DFT (r2SCAN) predicts that hexagonal IrBaO3 [P63/mmc] has a λ at the reflectance dip of 600 nm and a reflectance at the dip of 10 %.
hybrid DFT (HSE06) predicts that a Ga–F defect pair (Ga_Si–F_i) in diamond cubic Si has a binding energy of the complex (> 0 is attractive) for Ga_Si (q = -1) + F_i (q = +1) → (Ga_Si–F_i) (q = 0) of 0.85 eV.
r2SCAN with HSE06 band edges predicts that a missing F atom (V_F) in rhombohedral SnCaF6 [R-3] (in the growth that favours it most) has a formation energy in the +1 charge state with the Fermi level at the valence band maximum of -3.57 eV, a formation energy in the 0 charge state with the Fermi level at the valence band maximum of 1.86 eV and a formation energy in the -1 charge state with the Fermi level at the valence band maximum of 7.95 eV.
DFT (PBEsol) gives monoclinic Zn2Cd2S3Se [Pm] (on the lattice of Mg2Zn2S3Se) a lowest q = 0 optical phonon frequency ν_opt (minus sign if imaginary) of 38.52 cm^-1, an ε∞ (isotropic average) of 6.438 and a static refractive index n(0) averaged over directions of 2.537.